* SrPb2SnTe4 [P4/mmm]: r2SCAN+rVV10 unit cell volume 275.7 Å³, number of formula units Z 1
* TlCo4S4 [Cmmm]: r2SCAN unit cell volume (18 atoms) 358.9 Å³
* Ni6SiSe2 [I4mm]: PET-OMat-S (machine-learned potential) cell volume (18 atoms) 234.9 Å³
* MgHgZn2Se4 [I-4]: PET-MAD-S 1.6+D3(BJ) (machine-learned potential) cell volume V 396.2 Å³, number of formula units Z 2, volume per atom 24.76 Å³